Simulation summary

Within DFT (r2SCAN), Mg2Zn4Sb3As in Cm (remark: doubtful: it includes the strain energy of another functional's geometry) is found to have a mixing enthalpy with respect to P-3m1 MgZn2As2 and P-3m1 MgZn2Sb2 of 18.01 meV atom⁻¹.